## orthorhombic Bi1 Cl2 Cu1 S1 (Cmcm, No. 63)
vdW-DF-cx results
cell volume V: 419.3 Å³
number of formula units Z: 4
volume per atom: 20.97 Å³

## tetragonal Ag2 B2 C1 Y1 (I4/mmm, No. 139)
DFT-PBE results
unit cell volume (12 atoms): 166.1 Å³

## monoclinic Ir3 La3 Si1 (C2/m, No. 12)
DFT-r2SCAN results
conventional cell volume: 645.4 Å³
number of formula units Z: 4

## IrPb (Cmcm)
DFT-PBEsol results
unit-cell volume: 165.7 Å³
number of formula units Z: 4

## tetragonal Au1 Ga2 Ti1 (P4/mmm, No. 123)
DFT-HSE06 results
volume of the unit cell (Z = 1): 63.70 Å³

## tetragonal Ag3 P1 Y1 (P4mm, No. 99)
DFT-r2SCAN results
unit cell volume (5 atoms): 98.91 Å³
volume per atom: 19.78 Å³

## tetragonal Hf2 Mg2 Na1 Ta11 (P4/mmm, No. 123)
DFT-r2SCAN results
unit cell volume (16 atoms): 322.4 Å³
volume per atom: 20.15 Å³

## trigonal Ni2 Ti1 W1 Zn2 (P-3m1, No. 164)
r²SCAN+rVV10 results
cell volume: 77.10 Å³
number of formula units Z: 1
volume per atom: 12.85 Å³

## tetragonal Ti1 W1 (P4/mmm, No. 123)
DFT-PBE results
unit cell volume (2 atoms): 32.80 Å³

## monoclinic Ge1 Mo1 Si3 V1 (Cm, No. 8)
DFT-r2SCAN results
unit-cell volume: 161.1 Å³
number of atoms in the cell: 12

## trigonal Fe2 Ni1 (P-3m1, No. 164)
DFT-PBEsol results
unit cell volume: 32.86 Å³
number of atoms in the cell: 3

## tetragonal Al1 Ga1 Li2 Se4 (I-42m, No. 121)
PET-OMAD-S+D3(BJ) (machine-learned potential) results
volume of the conventional unit cell (16 atoms): 347.7 Å³